Computed values

## monoclinic zirconia (P21/c, #14), substitutional gallium on the zirconium site complexed with substitutional germanium on the zirconium site (Ga_Zr–Ge_Zr)
HSE results
remark: the host may rearrange around Ga_Zr–Ge_Zr(+1); a level of Ga_Zr–Ge_Zr may be missing
pairing energy for Ga_Zr^{0} + Ge_Zr^{+} ⇌ (Ga_Zr–Ge_Zr)^{+} (isolated defects minus complex): 0.55 eV

## θ-Al2O3 (C2/m), Si on Al's site next to a vacancy of Al
PBE0 results
remark: the host may rearrange around Si_Al–v_Al(+1)
pairing energy for Si_Al^{+} + V_Al^{0} ⇌ (Si_Al–V_Al)^{+} (isolated defects minus complex): -0.17 eV

## IGZO (InGaZnO4) (P2/m, #10), fluorine at an interstitial site complexed with fluorine at an interstitial site (F_i–F_i), ordered alloy
PBE0 results
remark: F_i can rearrange into a lower defect
pairing energy for F_i^{0} + F_i^{0} ⇌ (F_i–F_i)^{0} (isolated defects minus complex): 2.57 eV
pairing energy for F_i^{-} + F_i^{-} ⇌ (F_i–F_i)^{2-} (isolated defects minus complex): 0.48 eV

## hafnium oxide (HfO2) (Pca21, #29), substitutional scandium on the hafnium site complexed with substitutional silicon on the hafnium site (Sc_Hf–Si_Hf)
HSE results
remark: the host may rearrange around Sc_Hf–Si_Hf(+2); the host may rearrange around Sc_Hf(+1)
pairing energy for Fermi level at the host's own trapped hole's level (isolated defects minus complex): 0.24 eV

## β-silicon nitride (P63/m, #176), silicon on the nitrogen site complexed with oxygen at an interstitial site (Si_N–O_i)
r²SCAN results
remark: Si_N–O_i(+3) can rearrange into a lower defect; the host may rearrange around Si_N–O_i(+3); Si_N–O_i can rearrange into a lower defect
pairing energy for Si_N^{2+} + O_i^{+} ⇌ (Si_N–O_i)^{3+} (isolated defects minus complex): 4.53 eV

## wurtzite gallium nitride (P63mc, #186), substitutional cadmium on the gallium site complexed with a gallium vacancy (Cd_Ga–V_Ga)
r²SCAN results
remark: Cd_Ga–v_Ga(0) can rearrange into a lower defect; the host may rearrange around Cd_Ga–v_Ga(0); Cd_Ga–v_Ga can rearrange into a lower defect
pairing energy for Cd_Ga^{-} + V_Ga^{+} ⇌ (Cd_Ga–V_Ga)^{0} (isolated defects minus complex): 0.82 eV

## HZO (HfZrO4) (Pc, #7), substitutional fluorine on the oxygen site complexed with substitutional magnesium on the hafnium site (F_O–Mg_Hf), ordered alloy
PBE0 results
pairing energy for F_O^{+} + Mg_Hf^{2-} ⇌ (F_O–Mg_Hf)^{-} (isolated defects minus complex): 0.86 eV

## zincblende gallium arsenide (F-43m, #216), substitutional nitrogen on the arsenic site complexed with substitutional tin on the gallium site (N_As–Sn_Ga)
HSE results
pairing energy for N_As^{0} + Sn_Ga^{+} ⇌ (N_As–Sn_Ga)^{+} (isolated defects minus complex): -0.04 eV
pairing energy for N_As^{0} + Sn_Ga^{+} + e⁻ ⇌ (N_As–Sn_Ga)^{0} (isolated defects minus complex): 0.28 eV
pairing energy for N_As^{0} + Sn_Ga^{+} + 2 e⁻ ⇌ (N_As–Sn_Ga)^{-} (isolated defects minus complex): 0.50 eV